1. ordered Ta$_{0.5}$Nb$_{0.5}$NiB (space group Amm2, no. 38): r2SCAN meta-GGA unscreened free-electron (Drude) plasma energy 3.47 eV, lowest unscreened intraband plasma energy over electric-field directions 2.20 eV, ħω of the lowest plasmon 20.60 eV, solar absorptance at zero transmittance 43 %, visible transmittance T$_{vis}$ at a film thickness of 10 nm 18 %, hyperbolic bandwidth 0.00 eV
2. TiTaCAs (space group P$\bar{3}$m1, no. 164): r2SCAN meta-GGA unscreened free-electron (Drude) plasma energy 2.78 eV, ħω of the lowest plasmon 21.48 eV, solar absorptance at zero transmittance 45 %, visible transmittance T$_{vis}$ at a film thickness of 10 nm 26 %, hyperbolic bandwidth 0.00 eV, average interband contribution to Im(ε) in the 800–2500 nm range 42
3. cubic Sr3AuN (space group Pm-3m): r²SCAN+rVV10 unscreened free-electron (Drude) plasma energy 3.21 eV, ħω of the lowest plasmon 6.73 eV, solar absorptance at zero transmittance 54 %, visible transmittance T$_{vis}$ at a film thickness of 10 nm 70 %, average interband contribution to Im(ε) in the 800–2500 nm range 15
4. La$_2$Ni$_2$Ga (space group Immm, no. 71): r2SCAN meta-GGA unscreened free-electron (Drude) plasma energy 3.47 eV, lowest unscreened intraband plasma energy over electric-field directions 3.37 eV, ħω of the lowest plasmon 12.34 eV, plasmonic FOM (−Re ε/Im ε) at 633 nm 0.01, solar absorptance at zero transmittance 41 %, visible transmittance T$_{vis}$ at a film thickness of 10 nm 20 %